Computed values

- La3(B3O6)(BH4)2(BO3)(OH) (Pm): DFT-HSE06 calculated lowest direct bandgap 5.00 eV, ρ 2.93 g cm⁻³, energy above the convex hull of competing phases 120 meV atom⁻¹